1. orthorhombic Mo2PtCu (Pmm2): hybrid DFT (HSE06) calculated energy band gap 0.00 eV
2. orthorhombic Sr3In3Al2 (Cmcm): DFT (r2SCAN) G-modulus 28.2 GPa, modulus of elasticity 68.4 GPa, Poisson's ratio ν 0.21, mass per unit volume 4.66 g/cm^3, inverse volume compressibility 39.5 GPa, universal anisotropy index A^U 0.12
3. NiTaP2 (P63/mmc): HISS N(E) within ~0.2 eV of EF 0.270 states/eV per atom
4. monoclinic TiVO4 (Cm): r²SCAN+U n(Ti 3d) per atom summed over filled states 1.9, centre of gravity of the occupied Ti 3d states with respect to the top of the valence band -4.71 eV, n(V 3d) per atom summed over filled states 2.9, centre of gravity of the occupied V 3d states with respect to the top of the valence band -3.81 eV, n(O 2p) per atom summed over filled states 4.9, centre of gravity of the occupied O 2p states with respect to the top of the valence band -3.98 eV
5. SnGeSe4 (C2), -3% uniaxial strain along [100], other dimensions held: DFT (r2SCAN) (remark: without LO-TO splitting) maximum zone-center phonon frequency (no LO-TO splitting) 286 1/cm
6. monoclinic La2YRhO6 (P21/c), rhodium vacancy: r²SCAN with HSE06 band edges (remark: further charges may be stable) 0–0 transition energy for electron capture starting from charge state -2 2.76 eV, relaxation energy E_rel (electron capture, initial charge -2) 0.67 eV, mean energy of the phonons coupled to electron capture by a center of charge -2 71 meV, lower bound on the Huang–Rhys factor S for electron capture in charge state -2 9.5, classical NMP barrier (e⁻ capture, initial charge state -2) 1.63 eV, free-to-bound emission peak (radiative electron capture, initial q = -2) 2.09 eV
7. beta-K2SO4-type Rb2ZnBr4: r²SCAN+rVV10 formation energy per atom -1.62 eV per atom
8. CdBeSe2 (Pna21): DFT (r2SCAN) zz component of the Cd electric-field-gradient tensor in its principal axis system 2.02 ×10²¹ V/m², EFG asymmetry parameter η at the Cd site 0.55, zz component of the Be electric-field-gradient tensor in its principal axis system 0.031 ×10²¹ V/m², EFG asymmetry parameter η at the Be site 0.10, modulus of the beryllium nuclear quadrupole coupling e²Qq/h 0.040 MHz, highest Be NQR frequency 0.020 MHz
9. tetragonal Mg3Pt12Sn (P4/mmm): DFT (r2SCAN) bulk resistivity times mean free path along the axis where the product is largest 16.8 ×10⁻¹⁶ Ω m²
10. junction between InP and MgS1−xSex (x = 0.8125) on InP(110): HSE06 + SOC (remark: this method failed a lab check: barrier for electrons) conduction band lineup (MgS0.1875Se0.8125 measured from InP) 0.762 eV
11. BiHfTaO6 (P-31c): DFT (r2SCAN) V/N 13.7 Å³ per atom
12. cubic MnO (F-43m), (100) facet: r²SCAN+U surface ionization potential (IP) 4.50 eV
13. tetragonal CdSe (P42/mnm): HISS calculated energy band gap 2.05 eV; vs measured: CdSe (hexagonal, point group 6mm): band gap 1.67 eV (single crystal, 298 K, direct)
14. hexagonal RhCu3Ga3 (P63/m): DFT (r2SCAN) volume-normalized absorption cross section of a small nanosphere in water (400–700 nm) 16 μm²/μm³, volume-normalized absorption cross section of a small nanosphere in water (700–1350 nm) 5.5 μm²/μm³
15. monoclinic BaPAs (P21/m): hybrid DFT (HSE06) calculated energy band gap 0.00 eV
16. InGa4Sb5 (R3m), neutral In vacancy, In-rich: r²SCAN+rVV10 energy of formation 1.23 eV
17. orthorhombic Ti2Co3Pt3 (Pmmm): DFT (r2SCAN) G-modulus 119 GPa, modulus of elasticity 301 GPa
18. glassy As9Te40Se51: r²SCAN+rVV10 (remark: a learned potential made the glass) harmonic cV at 500 K 0.251 kJ/(kg K), harmonic cV at 600 K 0.252 kJ/(kg K)
19. monoclinic K4LaNp3O12 (C2/m): r²SCAN+U shortest Np–O bond length 1.95 Å, shortest La–O bond length 2.36 Å, shortest K–O bond length 2.88 Å
20. Rh5Sn (Cmmm), 119Sn Mössbauer spectrum: DFT (r2SCAN) δIS (Sn, rel. to CaSnO3 or SnO2) 1.26 mm/s, Mössbauer quadrupole splitting of tin -0.14 mm/s, zz component of the Sn electric-field-gradient tensor in its principal axis system 1.58 ×10²¹ V/m², EFG asymmetry parameter η at the Sn site 0.63
21. trigonal NaMg2RhH8 (P-3m1): DFT (r2SCAN) effective mass of holes in the a–b plane 1.8 m_0, hole eff. mass (c direction) 2.2 m_0
22. Bi2Mn(TeO6)(SeO4)2 (P-31c): r²SCAN+rVV10 G-modulus 24 GPa, modulus of elasticity 64 GPa
23. monoclinic FeCo3Si2 (C2/m), at 10 GPa: MACE-MPA-0 (machine-learned potential) V/N 10.4 Å³ per atom
24. tetragonal CaCuSF (P4/nmm), manganese substitutional on copper, in the growth that favours it most: r²SCAN with HSE06 band edges formation energy in the 0 charge state with the Fermi level at the valence band maximum 2.04 eV, formation energy in the -1 charge state with the Fermi level at the valence band maximum 4.78 eV, formation energy in the -2 charge state with the Fermi level at the valence band maximum 8.12 eV